We ran DFT-PBEsol on an isolated sheet of SnZnSSe (uniaxially strained in-plane by +2%, normal to a shortest lattice vector, remaining dimensions unchanged) and found that its energy relative to the unstrained structure is 0.381 meV atom⁻¹ and its uniaxial stress (tension positive) is 0.184 N/m.
We ran EAM (force field) on Mo6PtAl [Pm-3] (+1.6% biaxial strain in the (110) plane, other dimensions held) and found that its energy relative to the unstrained structure is 13.38 meV atom⁻¹ and its avg. in-plane stress (+ = tension) is 8.031 GPa.
When c-BAs (uniaxially strained by +0.8% along [001]) is calculated with MACE-MPA-0 (machine-learned potential), the energy relative to the unstrained structure is 0.414 meV atom⁻¹ and the uniaxial stress (tension positive) is 1.193 GPa.
When rutile SnO2 [P42/mnm] (+1.5% biaxial strain in the (001) plane, other dimensions held) is calculated with AM05, the energy relative to the unstrained structure is 5.790 meV atom⁻¹ and the avg. in-plane stress (+ = tension) is 4.652 GPa.
We ran GFN1-xTB (tight binding) on zinc blende AlP (under biaxial strain of +3% in the (001) plane, other dimensions fixed) and found that its energy relative to the unstrained structure is 17.15 meV atom⁻¹ and its avg. in-plane stress (+ = tension) is 4.008 GPa.
When zinc blende AlAs [F$\bar{4}$3m] (uniaxially strained by +0.5% along [001]) is calculated with PET-MAD-S 1.6 (machine-learned potential), the energy relative to the unstrained structure is 0.148 meV atom⁻¹ and the uniaxial stress (tension positive) is 0.387 GPa.
We ran DFT-PBE on rhombohedral Sb [R$\bar{3}$m] (biaxially strained by -1% in the (0001) plane) and found that its energy relative to the unstrained structure is 1.963 meV atom⁻¹ and its avg. in-plane stress (+ = tension) is -0.943 GPa.
We ran r²SCAN+rVV10 on orthorhombic SiS$_{2}$ (uniaxially strained by +3.6% along [100]) and found that its energy relative to the unstrained structure is 0.431 meV atom⁻¹ and its uniaxial stress (tension positive) is 0.175 GPa.
When rock salt TiC [Fm$\bar{3}$m] (biaxially strained by -1.6% in the (001) plane) is calculated with MEAM (force field), the energy relative to the unstrained structure is 10.58 meV atom⁻¹ and the avg. in-plane stress (+ = tension) is -10.14 GPa.
We ran CHGNet 0.3.0 (machine-learned potential) on WMoO$_{6}$ [Amm2] (biaxially strained by -2% in the (001) plane) and found that its energy relative to the unstrained structure is 8.773 meV atom⁻¹ and its avg. in-plane stress (+ = tension) is -4.928 GPa.
We ran rigid-ion Morse (force field) on clinoenstatite-type MgGeO$_{3}$ (+4.5% [001] uniaxial strain, lateral dimensions fixed) and found that its energy relative to the unstrained structure is 11.39 meV atom⁻¹ and its uniaxial stress (tension positive) is 6.490 GPa.
We ran HSEsol on a sheet of SnPtS2Se2 (-1.2% biaxial strain in its plane) (remark: doubtful: it includes the strain energy of another functional's geometry) and found that its energy relative to the unstrained structure is -8.732 meV atom⁻¹.
We ran DFT-PBEsol on BaSrTi$_{2}$O$_{6}$ [P4mm] (biaxially strained by +3% in the (001) plane) and found that its energy relative to the unstrained structure is 21.11 meV atom⁻¹ and its avg. in-plane stress (+ = tension) is 8.986 GPa.
We ran DFT-PBEsol on zinc blende AlSb (+3% [001] uniaxial strain, lateral dimensions fixed) and found that its energy relative to the unstrained structure is 6.645 meV atom⁻¹ and its uniaxial stress (tension positive) is 2.355 GPa.
When tetragonal BaO$_{2}$ (biaxially strained by +1.2% in the (001) plane) is calculated with DFT-PBE, the energy relative to the unstrained structure is 2.147 meV atom⁻¹ and the avg. in-plane stress (+ = tension) is 1.780 GPa.
When PtS [P4$_{2}$/mmc] (biaxially strained by -1.5% in the (001) plane) is calculated with GFN1-xTB (tight binding) (remark: doubtful: it relaxed to a cell whose proportions differ from the given one's by over 8%), the energy relative to the unstrained structure is 2.255 meV atom⁻¹ and the avg. in-plane stress (+ = tension) is -1.216 GPa.